First-principles data

| Crystal | Symmetry | Method | net magnetisation [μB per formula unit] |
|---|---|---|---|
| Sc2Ni | Fd-3m | r²SCAN+rVV10 | 0.00 |